| Crystal | Symmetry | Method | Result |
|---|---|---|---|
| HfNiSi₄ | #166 | r2SCAN | volume of the conventional unit cell (hexagonal axes) 276.8 Å³; number of atoms in the cell 18 |
| WCrB | #71 | PET-OMat-S (machine-learned potential) | cell volume V (12 atoms) 131.7 Å³ |
| niobium oxytriiodide | #5 | r2SCAN+D3(BJ) | unit cell volume (Z = 4) 632.1 Å³ |
| YCo₂As₂ | #139 | r2SCAN | cell volume V 156.9 Å³; number of formula units Z 2 |
| Sc₂Si₃Ge | #166 | MACE-MPA-0 (machine-learned potential) | unit cell volume (hexagonal axes) 312.6 Å³; number of formula units Z 3 |
| Ba₂LaGaTe₅ | #36 | r2SCAN+rVV10 | conventional cell volume (Z = 4) 1321 Å³; volume per atom 36.69 Å³ |
| Cu₂SiS₃ | #44 | HISS | cell volume V 211.8 Å³; number of atoms in the cell 12 |
| CaNi2Si2 | I4/mmm | PBEsol | unit cell volume 148.8 Å³; number of formula units Z 2; volume per atom 14.88 Å³ |
| LaVI₅O₁₆ | #14 | PBE0 | volume of the conventional unit cell 1443 Å³; number of atoms in the cell 92 |
| Cs₂CaSbI | #129 | optB86b-vdW | volume of the conventional unit cell (10 atoms) 478.5 Å³ |
| vacancy-ordered double perovskite Cs₂PdI₆ | - | PET-OMat-S (machine-learned potential) | unit cell volume 1582 Å³; number of atoms in the cell 36 |
| MgIn₂GeO₆ | #146 | SevenNet-l3i5 (machine-learned potential) | volume of the conventional unit cell (hexagonal axes, 30 atoms) 345.3 Å³ |
| RbHg2TaF8 | P-31c | HSE06 | conventional cell volume (Z = 2) 578.9 Å³ |
| SrFeAl2 | P21/m | PET-OMat-S (machine-learned potential) | unit-cell volume (8 atoms) 170.9 Å³ |
| Ba3Zn9Al2 | Immm | r2SCAN | unit cell volume 641.8 Å³; number of formula units Z 2 |
| CdHg2Se3 | C222 | LDA | unit-cell volume 669.5 Å³; number of formula units Z 4; volume per atom 27.90 Å³ |
| TaWNi₆ | #25 | r2SCAN | volume of the conventional unit cell 94.16 Å³; number of formula units Z 1 |
| LaAuIn₄ | #63 | r2SCAN | unit cell volume (Z = 4) 602.4 Å³; volume per atom 25.10 Å³ |
| Ga3NSb2 | I-4m2 | r2SCAN | conventional cell volume (12 atoms) 263.3 Å³; volume per atom 21.94 Å³ |
| Zn7TlInGe7As16 | P1 | HSE06 | cell volume V 753.0 Å³; number of atoms in the cell 32 |
| Ta₂PtPd | #65 | PBEsol | unit-cell volume 126.6 Å³; number of atoms in the cell 8 |
| Sr₃Ga₄ | #71 | r2SCAN | volume of the unit cell (Z = 2) 403.5 Å³ |
| sodium stannite | #14 | r2SCAN+rVV10 | volume of the conventional unit cell (20 atoms) 320.4 Å³ |
| Pb₃SnTi₂O₉ | #99 | MACE-MPA-0 (machine-learned potential) | cell volume (Z = 1) 219.6 Å³ |